DFT-r2SCAN predicts that Y4IrPd2 in R-3m has a reflectance at 450 nm of 42 %, a reflectance at 550 nm of 46 %, a reflectance at 633 nm of 52 % and a reflectance at 650 nm of 53 %.
DFT-r2SCAN gives NiPd2As4 in C2/m a reflectance at 450 nm of 56 %, a reflectance at 550 nm of 61 %, a reflectance at 633 nm of 65 % and a reflectance at 650 nm of 64 %.
DFT-r2SCAN gives Ru2Ir3Zn in P4/mmm a reflectance at 450 nm of 69 %, a reflectance at 550 nm of 68 %, a reflectance at 633 nm of 70 % and a reflectance at 650 nm of 71 %.
DFT-r2SCAN gives Mg6AlBi in Amm2 a reflectance at 450 nm of 83 %, a reflectance at 550 nm of 83 %, a reflectance at 633 nm of 82 % and a reflectance at 650 nm of 82 %.